We ran PET-OMAD-S (machine-learned potential) on Os$_{4}$Si$_{3}$Ge in R3 and found that its unit-cell volume (hexagonal axes) is 327.6 Å³ and its number of formula units Z is 3.